Calculated properties

TlBa3US6 [R-3c] by r2SCAN+rVV10 shifted to the HSE06 gap => calculated absorption onset energy minus bandgap 0.45 eV, direct absorption onset at α = 10 μm⁻¹ 3.06 eV, direct optical absorption coefficient α at λ = 589 nm 0.00 per μm, photovoltaic efficiency limit of a 0.5 μm film from direct optical transitions 10.7 %
trigonal BiFeIO$_{6}$ [P$\bar{3}$1c] by r2SCAN shifted to the HSE06 gap => calculated absorption onset energy minus bandgap 0.19 eV, direct absorption onset at α = 10 μm⁻¹ 1.45 eV, photovoltaic efficiency limit of a 0.5 μm film from direct optical transitions 27.5 %
hexagonal BaAgP [P$\bar{6}$m2] by r2SCAN+rVV10 shifted to the HSE06 gap => calculated absorption onset energy minus bandgap 0.77 eV, direct absorption onset at α = 10 μm⁻¹ 2.22 eV, direct optical absorption coefficient α at λ = 589 nm 8.2 per μm, photovoltaic efficiency limit of a 0.5 μm film from direct optical transitions 10.9 %
RbCoNbSe3 [P21/m] by r2SCAN shifted to the HSE06 gap => calculated absorption onset energy minus bandgap 0.17 eV, direct absorption onset at α = 10 μm⁻¹ 1.51 eV, direct optical absorption coefficient α at λ = 589 nm 22 per μm, photovoltaic efficiency limit of a 0.5 μm film from direct optical transitions 26.9 %
CeAg2ZnF8 [P-1] by r2SCAN shifted to the HSE06 gap => calculated absorption onset energy minus bandgap 0.09 eV, direct absorption onset at α = 10 μm⁻¹ 2.05 eV, direct optical absorption coefficient α at λ = 589 nm 20 per μm, photovoltaic efficiency limit of a 0.5 μm film from direct optical transitions 22.7 %
tetragonal Na$_{2}$SrNp$_{2}$O$_{7}$ [I4/mmm] by r2SCAN shifted to the HSE06 gap => calculated absorption onset energy minus bandgap 0.45 eV, direct absorption onset at α = 10 μm⁻¹ 3.27 eV, direct optical absorption coefficient α at λ = 589 nm 0.00 per μm, photovoltaic efficiency limit of a 0.5 μm film from direct optical transitions 3.8 %
rhombohedral Na$_{4}$HgBi$_{2}$ [R$\bar{3}$m] by r2SCAN+rVV10 shifted to the HSE06 gap => calculated absorption onset energy minus bandgap 0.53 eV, direct absorption onset at α = 10 μm⁻¹ 1.88 eV, photovoltaic efficiency limit of a 0.5 μm film from direct optical transitions 11.0 %
RbKRuO4 [P21/m] by r2SCAN shifted to the HSE06 gap => calculated absorption onset energy minus bandgap 0.06 eV, direct absorption onset at α = 10 μm⁻¹ 3.71 eV, direct optical absorption coefficient α at λ = 589 nm 0.00 per μm, photovoltaic efficiency limit of a 0.5 μm film from direct optical transitions 4.9 %
MnTi2S6 [P-3m1] by r2SCAN+rVV10 shifted to the HSE06 gap => calculated absorption onset energy minus bandgap 0.52 eV, direct absorption onset at α = 10 μm⁻¹ 1.35 eV, direct optical absorption coefficient α at λ = 589 nm 35 per μm, photovoltaic efficiency limit of a 0.5 μm film from direct optical transitions 12.2 %
rhombohedral Rb$_{2}$PbP$_{2}$S$_{6}$ [R$\bar{3}$m] by r2SCAN shifted to the HSE06 gap+SOC => calculated absorption onset energy minus bandgap 0.11 eV, direct absorption onset at α = 10 μm⁻¹ 2.12 eV, direct optical absorption coefficient α at λ = 589 nm 9.4 per μm, photovoltaic efficiency limit of a 0.5 μm film from direct optical transitions 25.9 %
monoclinic BaSeS$_{3}$ [P2$_{1}$/m] by r2SCAN+rVV10 shifted to the HSE06 gap => calculated absorption onset energy minus bandgap 0.55 eV, direct absorption onset at α = 10 μm⁻¹ 2.97 eV, direct optical absorption coefficient α at λ = 589 nm 0.020 per μm, photovoltaic efficiency limit of a 0.5 μm film from direct optical transitions 11.2 %
trigonal Ba$_{2}$SrAs$_{2}$ [P$\bar{3}$m1] by r2SCAN+rVV10 shifted to the HSE06 gap => calculated absorption onset energy minus bandgap 0.42 eV, direct absorption onset at α = 10 μm⁻¹ 1.84 eV, direct optical absorption coefficient α at λ = 589 nm 15 per μm, photovoltaic efficiency limit of a 0.5 μm film from direct optical transitions 19.9 %